Calculated properties

Calculations on the (110) face of AgAuS (P4122, No. 91) with BEEF-vdW, on RPBE's structures (remark: relaxed again to a volume 9% larger than its try's) yield an adsorption energy of CO by BEEF-vdW of -0.52 eV.